Simulation summary

tetragonal Co9NbV2 (P4/mmm, tetragonal) by r²SCAN => unscreened plasma energy of free electrons 3.68 eV, least unscreened plasma energy over polarisations 2.78 eV, lowest plasmon 11.68 eV, sunlight absorbed by an opaque piece 35 %, daylight through a 10 nm film 9 %, width of hyperbolic range 0.00 eV
α-tellurium(IV) oxide (P41212, tetragonal) by r²SCAN => largest longitudinal e 0.00 C/m², largest longitudinal d 0.0 pC/N, largest shear d 9.4 pC/N, size of hydrostatic d 0.0 pC/N, largest longitudinal g 0.0 mV m/N, largest thickness coupling k2 0.0 %
trigonal GeMoO6Pa (P-31c, trigonal) by r2SCAN+U => volume 12 Å³ per atom
trigonal AlN3ScY (P3m1, trigonal), +2% uniaxial strain along [0001], other dimensions held by PET-OMat-S (machine-learned potential) => energy relative to the unstrained cell 5.678 meV/atom, uniaxial stress, positive in tension 7.792 GPa
monoclinic Bi6Ca2Sn (C2/m, monoclinic) by r2SCAN+rVV10 => computed band gap with spin-orbit coupling 0.00 eV
KLa5Te8 (I-4) by r2SCAN+rVV10 => computed band gap 1.5 eV
tetragonal BaO7Os2Rb2 (I4/mmm, tetragonal) by r²SCAN => electron density of states mass 4.3 m_e, effective density of conduction states at 300 K 2.2e+20 per cm³, distance to the next conduction band of its spin 0.00 eV, hole mass 4.2 m_e, hole density of states mass 7.4 m_e, effective density of valence states at 300 K 5.1e+20 per cm³
monoclinic NiRuSe4 (P21/c, monoclinic) by r²SCAN => mean on site force constant (Ni) 94 N/m, mean on site force constant (Ru) 256 N/m, mean on site force constant (Se) 170 N/m